Computed values

UZrN₂ [R-3m]
functional: DFT (r2SCAN)
energy above hull: 0.0 meV/atom
cohesive energy: 6.97 eV/atom
states at Fermi level: 0.37 per eV per atom
unenhanced Sommerfeld coefficient: 3.52 mJ/(mol K²)
density: 11.11 g/cm³
formation energy with spin-orbit coupling: -1.797 eV/atom

Ba₂PtAuN [P4/mmm]
functional: r²SCAN+rVV10
energy above hull: 19 meV/atom
cohesive energy: 4.62 eV/atom
states at Fermi level: 0.39 per eV per atom
unenhanced Sommerfeld coefficient: 4.60 mJ/(mol K²)
density: 9.07 g/cm³
formation energy with spin-orbit coupling: -0.763 eV/atom

EuAgSeF [P4/nmm]
functional: DFT (r2SCAN)
energy above hull: 16 meV/atom
cohesive energy: 4.32 eV/atom
states at Fermi level: 0.24 per eV per atom
unenhanced Sommerfeld coefficient: 2.24 mJ/(mol K²)
density: 7.53 g/cm³

Nb₃As₂ [P4/m]
functional: DFT (r2SCAN)
energy above hull: 27 meV/atom
cohesive energy: 5.68 eV/atom
states at Fermi level: 0.55 per eV per atom
unenhanced Sommerfeld coefficient: 6.45 mJ/(mol K²)
density: 8.25 g/cm³

MnIrCl₆ [C2]
functional: r²SCAN+U+rVV10
energy above hull: 0.0 meV/atom
states at Fermi level: 0.64 per eV per atom
unenhanced Sommerfeld coefficient: 12.16 mJ/(mol K²)
density: 4.17 g/cm³
formation energy with spin-orbit coupling: -1.006 eV/atom

Cu₄Ag₃ [I4/mmm]
functional: DFT (r2SCAN)
energy above hull: 57 meV/atom
cohesive energy: 3.40 eV/atom
states at Fermi level: 0.29 per eV per atom
unenhanced Sommerfeld coefficient: 4.76 mJ/(mol K²)
density: 9.82 g/cm³

ScNi₂IrB [P4/mmm]
functional: DFT (r2SCAN)
energy above hull: 99 meV/atom
cohesive energy: 5.89 eV/atom
states at Fermi level: 0.41 per eV per atom
unenhanced Sommerfeld coefficient: 4.80 mJ/(mol K²)
density: 9.68 g/cm³
formation energy with spin-orbit coupling: -0.554 eV/atom

Au2InAl2 [P63/mmc]
functional: DFT (r2SCAN)
energy above hull: 15 meV/atom
cohesive energy: 3.67 eV/atom
states at Fermi level: 0.35 per eV per atom
unenhanced Sommerfeld coefficient: 4.15 mJ/(mol K²)
density: 9.46 g/cm³
formation energy with spin-orbit coupling: -0.423 eV/atom

Sc₃Cu₂Ga [P4/mmm]
functional: DFT (r2SCAN)
energy above hull: 13 meV/atom
cohesive energy: 4.19 eV/atom
states at Fermi level: 0.62 per eV per atom
unenhanced Sommerfeld coefficient: 8.82 mJ/(mol K²)
density: 5.23 g/cm³

MgPtSi₂ [P2₁/m]
functional: DFT (r2SCAN)
energy above hull: 106 meV/atom
cohesive energy: 4.66 eV/atom
states at Fermi level: 0.28 per eV per atom
unenhanced Sommerfeld coefficient: 2.60 mJ/(mol K²)
density: 6.86 g/cm³
formation energy with spin-orbit coupling: -0.470 eV/atom

BaNiRhAs₂ [I-4m2]
functional: DFT (r2SCAN)
energy above hull: 43 meV/atom
cohesive energy: 4.37 eV/atom
states at Fermi level: 0.81 per eV per atom
unenhanced Sommerfeld coefficient: 9.55 mJ/(mol K²)
density: 7.10 g/cm³

Ti₅VC₃ [C2/m]
functional: DFT (r2SCAN)
energy above hull: 58 meV/atom
cohesive energy: 6.36 eV/atom
states at Fermi level: 0.57 per eV per atom
unenhanced Sommerfeld coefficient: 12.15 mJ/(mol K²)
density: 4.72 g/cm³

Ba5AgZn2 [I4/mcm]
functional: DFT (r2SCAN)
energy above hull: 42 meV/atom
cohesive energy: 2.14 eV/atom
states at Fermi level: 0.93 per eV per atom
unenhanced Sommerfeld coefficient: 17.52 mJ/(mol K²)
density: 4.71 g/cm³

ZrCoNiSi₂ [I-4m2]
functional: DFT (r2SCAN)
energy above hull: 0.0 meV/atom
cohesive energy: 5.68 eV/atom
states at Fermi level: 0.36 per eV per atom
unenhanced Sommerfeld coefficient: 4.30 mJ/(mol K²)
density: 6.49 g/cm³

Ta2PdTe5 [Cmcm]
functional: r²SCAN+rVV10
energy above hull: 5 meV/atom
cohesive energy: 4.63 eV/atom
states at Fermi level: 0.13 per eV per atom
unenhanced Sommerfeld coefficient: 2.48 mJ/(mol K²)
density: 8.31 g/cm³
formation energy with spin-orbit coupling: -0.422 eV/atom

NbRhPt14 [P4/mmm]
functional: DFT (r2SCAN)
energy above hull: 34 meV/atom
cohesive energy: 5.92 eV/atom
states at Fermi level: 1.31 per eV per atom
unenhanced Sommerfeld coefficient: 49.3 mJ/(mol K²)
density: 19.87 g/cm³
formation energy with spin-orbit coupling: -0.196 eV/atom